DFT results

formula	symmetry	system	functional	result
La2Hf2O5Te2	I4/mmm	at 300 K	r2SCAN+rVV10	phononic part of the thermal conductivity for heat flow along the crystallographic a axis 9.6 W/(m K); κ$_L$,b 9.6 W/(m K); phonon thermal conductivity parallel to c 2.4 W/(m K)
WOSe	P21/m	-	r2SCAN+rVV10	crystal density 9.37 g/cc; signed distance to the hull of all other phases (positive above) 161 meV/atom; atomization energy per atom 5.87 eV atom⁻¹; total density of states (TDOS) at E$_F$ 0.22 per eV per atom
CaY$_3$Au$_4$Li$_4$	Cm	-	r2SCAN	heat of formation -0.57 eV atom⁻¹
LiAlP$_2$S$_6$	C2/c	sheet, 1 layer thick	rev-vdW-DF2	cleavage energy 0.26 J m-2